Ba2RhPtIn6 (Immm) by r²SCAN -> shortest Rh–In bond length 2.56 angstrom, shortest Pt–In bond length 2.61 angstrom, shortest Ba–In bond length 3.68 angstrom
sodium ditellurite (C2/c) by r²SCAN -> shortest Te–O bond length 1.83 angstrom, shortest Na–O bond length 2.25 angstrom
CaCoB (P4/nmm) by r2SCAN+rVV10 -> shortest Co–B bond length 1.97 angstrom, shortest Ca–B bond length 2.93 angstrom
Cs2CdCr4O14·2H2O (P-1) by r²SCAN -> shortest O–H bond length 0.98 angstrom, shortest Cr–O bond length 1.58 angstrom, shortest Cd–O bond length 2.24 angstrom, shortest Cs–O bond length 3.00 angstrom
RbNa2TaSe4 (I-42m) by r2SCAN+rVV10 -> shortest Ta–Se bond length 2.40 angstrom, shortest Na–Se bond length 2.87 angstrom, shortest Rb–Se bond length 3.59 angstrom
stannic sulfide (P6_3/mmc) by r2SCAN+rVV10 -> shortest Sn–S bond length 2.57 angstrom
TlBaSBr (R3m) by r2SCAN+rVV10 -> shortest Ba–S bond length 3.08 angstrom, shortest Tl–S bond length 3.12 angstrom, shortest Ba–Br bond length 3.27 angstrom
La2MgIr2 (Immm) by r²SCAN -> shortest Mg–Ir bond length 2.71 angstrom, shortest La–Ir bond length 3.08 angstrom
Y2Pd3Ga5 (Cmc2_1) by r²SCAN -> shortest Pd–Ga bond length 2.53 angstrom, shortest Y–Pd bond length 2.86 angstrom, shortest Y–Ga bond length 3.00 angstrom
MnNbTe5 (Cmcm) by r2SCAN+rVV10 -> shortest Mn–Te bond length 2.67 angstrom, shortest Nb–Te bond length 2.83 angstrom
RbAg3Se2 (C2/m) by r²SCAN -> shortest Ag–Se bond length 2.61 angstrom, shortest Rb–Se bond length 3.51 angstrom
TeSe2 (Cmmm) by r2SCAN+rVV10 -> distance between nearest selenium atoms 2.64 angstrom, shortest Te–Se bond length 2.80 angstrom